Within LDA, Hg3Cd3SeTe5 in P3m1 is found to have a unit-cell volume of 389.4 Å³, a number of formula units Z of 1 and a volume per atom of 32.45 Å³. Within r2SCAN, the sodium yttrium cobalt oxide Na3Y2Co9O18 in C2/m is found to have a volume of the conventional unit cell of 652.2 Å³, a number of atoms in the cell of 64 and a volume per atom of 10.19 Å³. Within r2SCAN, Ti5Ir intermetallic in P4/mmm is found to have a conventional cell volume (Z = 1) of 98.18 Å³. Within PET-MAD-S 1.6 (machine-learned potential), the strontium gallium arsenide Sr3Ga2As4 in C2/c is found to have a unit cell volume (Z = 4) of 972.4 Å³. Within HSE06, AgTiTaO5 in P-1 is found to have a cell volume (Z = 2) of 240.6 Å³. La2AsO2 in Fddd was studied in r2SCAN, where its cell volume V (80 atoms) equals 1801 Å³. Rh5Mn intermetallic in P-3m1 was studied in SevenNet-l3i5 (machine-learned potential), where its unit cell volume equals 83.66 Å³ and its number of formula units Z equals 1. Within r2SCAN+D3(BJ)-ATM, the hafnium titanium germanide HfTi3Ge2 in I4mm is found to have a cell volume V of 201.0 Å³, a number of formula units Z of 2 and a volume per atom of 16.75 Å³. BaZnGa3 intermetallic in I-4m2 was studied in r2SCAN, where its unit cell volume equals 220.3 Å³ and its number of formula units Z equals 2. Cs2PdClBr3 in Amm2 was studied in SevenNet-0 (machine-learned potential), where its unit cell volume equals 607.2 Å³, its number of formula units Z equals 2 and its volume per atom equals 43.37 Å³. Within r2SCAN+U+rVV10, the iron iridium chloride FeIrCl6 in P-31c is found to have a cell volume V of 357.3 Å³ and a number of formula units Z of 2. Within PBEsol, Cr2Al9 intermetallic in P2_1/c is found to have a cell volume of 332.5 Å³, a number of formula units Z of 2 and a volume per atom of 15.11 Å³. Within MACE-MPA-0 (machine-learned potential), Ti6Co5Ni3Zn2 intermetallic in Pm is found to have a cell volume V of 207.4 Å³ and a number of formula units Z of 1. WTiCSi in R3m was studied in PBEsol, where its unit-cell volume (hexagonal axes, 12 atoms) equals 153.8 Å³. Within CHGNet 0.3.0 (machine-learned potential), Sc2HfTiRu2Co2 in P4mm is found to have a cell volume V (8 atoms) of 125.9 Å³ and a volume per atom of 15.74 Å³. Within PBEsol, CaAgP in P-62m is found to have a cell volume V of 172.4 Å³ and a number of formula units Z of 3. Within PBEsol, Fe3Mo3Pt2 intermetallic in R32 is found to have a volume of the conventional unit cell (hexagonal axes, 24 atoms) of 324.6 Å³ and a volume per atom of 13.52 Å³. Pt5Zn intermetallic in P4/mmm was studied in PBEsol, where its cell volume V (Z = 1) equals 88.12 Å³ and its volume per atom equals 14.69 Å³. Within r2SCAN, Ca2Ag2SiO5 in P-1 is found to have a volume of the unit cell (Z = 2) of 343.8 Å³ and a volume per atom of 17.19 Å³. Within r2SCAN, Sr3Rh2 in R-3 is found to have a cell volume (hexagonal axes) of 1325 Å³ and a number of formula units Z of 9. Within PET-OMAD-S (machine-learned potential), WMoPt2 in P4/mmm is found to have a unit cell volume of 59.83 Å³, a number of atoms in the cell of 4 and a volume per atom of 14.96 Å³. the potassium magnesium phosphide KMg4P3 in R-3m was studied in r2SCAN, where its unit cell volume (hexagonal axes, 24 atoms) equals 558.0 Å³. Within SCAN, inverse Heusler Mn2RuSn in F-43m is found to have a cell volume V of 247.5 Å³ and a number of formula units Z of 4. Within PBE+D3(BJ), CdSiN2 in P-6m2 is found to have a unit cell volume (4 atoms) of 57.27 Å³. Pd3Cu2Ag intermetallic in P-3m1 was studied in r2SCAN, where its cell volume V (6 atoms) equals 85.57 Å³. Within rSCAN, Hf2W3N5 in I4/mmm is found to have a volume of the unit cell (20 atoms) of 213.8 Å³ and a volume per atom of 10.69 Å³. the praseodymium copper oxide Pr2Cu2O5 in Pbam was studied in r2SCAN+U, where its volume of the conventional unit cell equals 446.4 Å³ and its number of atoms in the cell equals 36. Ti2Sn in P63/mmc was studied in r2SCAN, where its conventional cell volume equals 109.1 Å³ and its number of formula units Z equals 2. Within PBEsol, WTa3N2 in Imm2 is found to have a unit cell volume of 152.6 Å³ and a number of formula units Z of 2. Within r2SCAN, TaAuCuZn in F-43m is found to have a unit cell volume of 244.4 Å³ and a number of atoms in the cell of 16. the cadmium nickel oxide CdNi3O4 in Pm-3n was studied in r2SCAN, where its cell volume V (16 atoms) equals 159.1 Å³. the manganese gallium germanide Mn6GaGe in P-6m2 was studied in r2SCAN, where its cell volume (8 atoms) equals 110.6 Å³.